Simulation summary

When Ti2Pd8Sb [C2/m] is calculated with r²SCAN, the unit cell volume is 342.1 Å³ and the number of formula units Z is 2.
We ran PBE+D3 on Sr2ZnP2 [Ibam] and found that its unit cell volume (Z = 4) is 493.0 Å³.
When Na2AcLuSe4 [P2/m] is calculated with optB86b-vdW, the unit cell volume (Z = 1) is 218.2 Å³.
We ran optPBE-vdW on Ag3SO4F [P-43m] and found that its unit cell volume (9 atoms) is 130.8 Å³.
When YHf5S8 [Cm] is calculated with revTPSS, the unit cell volume (28 atoms) is 553.6 Å³.
When RaAg2SiS4 [P3121] is calculated with HSE06, the unit cell volume (Z = 3) is 590.2 Å³.
When ScAl2P3 [P-6m2] is calculated with PBE, the unit cell volume (Z = 1) is 102.9 Å³ and the volume per atom is 17.15 Å³.
We ran r²SCAN on BaSrTi2O6 [R3m] and found that its unit cell volume (hexagonal axes, 30 atoms) is 374.7 Å³.